{"formula": "Au4InBi", "sg": "F-43m", "xc": "r2SCAN", "energy above the convex hull [meV per atom]": 88, "energy of cohesion [eV/atom]": 3.08, "Fermi-level density of states [per eV per atom]": 0.32, "bare electronic specific heat coefficient γ [mJ/(mol K²)]": 4.62, "density [g/cm^3]": 14.7}
{"formula": "ZnGd2O4", "sg": "C2/m", "xc": "r2SCAN", "isochoric heat capacity C_V at T = 50 K [J/(mol K)]": 32.2, "isochoric heat capacity C_V at T = 100 K [J/(mol K)]": 71.4, "isochoric heat capacity C_V at T = 200 K [J/(mol K)]": 121.1, "isochoric heat capacity C_V at T = 298 K [J/(mol K)]": 144.2, "isochoric heat capacity C_V at T = 600 K [J/(mol K)]": 165.2, "isochoric heat capacity C_V at T = 1000 K [J/(mol K)]": 171.5}
{"formula": "Bi2PtPdO8", "sg": "P2/m", "xc": "PBEsol+DMFT", "Sommerfeld parameter γ [mJ/(mol K²)]": 11.87}
{"formula": "URu2Rh", "sg": "P4/mmm", "xc": "r2SCAN", "energy above the convex hull [meV per atom]": 0.0, "energy of cohesion [eV/atom]": 6.34, "Fermi-level density of states [per eV per atom]": 0.69, "bare electronic specific heat coefficient γ [mJ/(mol K²)]": 6.56, "density [g/cm^3]": 14.4, "heat of formation with spin-orbit effects included [eV/atom]": -0.525}
{"formula": "PtRhNiNb", "sg": "I-4m2", "xc": "r2SCAN", "energy above the convex hull [meV per atom]": 27, "energy of cohesion [eV/atom]": 6.09, "Fermi-level density of states [per eV per atom]": 0.79, "bare electronic specific heat coefficient γ [mJ/(mol K²)]": 7.44, "density [g/cm^3]": 13.15, "heat of formation with spin-orbit effects included [eV/atom]": -0.539}
{"formula": "Sc6Pt5Ag", "sg": "Immm", "xc": "r2SCAN", "energy above the convex hull [meV per atom]": 9, "energy of cohesion [eV/atom]": 5.77, "Fermi-level density of states [per eV per atom]": 0.64, "bare electronic specific heat coefficient γ [mJ/(mol K²)]": 18.1, "density [g/cm^3]": 10.4, "heat of formation with spin-orbit effects included [eV/atom]": -1.130}
{"formula": "Cu2AuTi", "sg": "Fm-3m", "xc": "PBEsol+DMFT", "Sommerfeld parameter γ [mJ/(mol K²)]": 5.864}
{"formula": "Ir2Ti2Y", "sg": "I4/mmm", "xc": "r2SCAN", "energy above the convex hull [meV per atom]": 0.0, "energy of cohesion [eV/atom]": 6.45, "Fermi-level density of states [per eV per atom]": 0.93, "bare electronic specific heat coefficient γ [mJ/(mol K²)]": 10.95, "density [g/cm^3]": 9.85, "heat of formation with spin-orbit effects included [eV/atom]": -0.908}
{"formula": "Ca2Sb", "sg": "I4/mmm", "xc": "r²SCAN+rVV10", "isochoric heat capacity C_V at T = 50 K [J/(mol K)]": 29.1, "isochoric heat capacity C_V at T = 100 K [J/(mol K)]": 55.2, "isochoric heat capacity C_V at T = 200 K [J/(mol K)]": 68.7, "isochoric heat capacity C_V at T = 298 K [J/(mol K)]": 72.0, "isochoric heat capacity C_V at T = 600 K [J/(mol K)]": 74.1, "isochoric heat capacity C_V at T = 1000 K [J/(mol K)]": 74.7}
{"formula": "Ga3ZnCo4", "sg": "R-3m", "case": "(10-10) facet, film 3.5 angstroms in thickness", "xc": "PBEsol+DMFT", "Sommerfeld parameter γ [mJ/(mol K²)]": 124.00}
{"formula": "ordered ScSb0.5P0.5", "sg": "R-3m", "xc": "r2SCAN", "energy above the convex hull [meV per atom]": 35, "energy of cohesion [eV/atom]": 4.87, "Fermi-level density of states [per eV per atom]": 0.18, "bare electronic specific heat coefficient γ [mJ/(mol K²)]": 0.84, "density [g/cm^3]": 4.61, "heat of formation with spin-orbit effects included [eV/atom]": -1.373}
{"formula": "PdSe2", "sg": "Pa-3", "xc": "PBEsol", "remark": "doubtful: the result may have an error that comes from the set-up or the analysis", "isobaric heat capacity at room temperature [J/(mol K)]": 72.45, "entropy S at T = 298.15 K [J/(mol K)]": 114.18}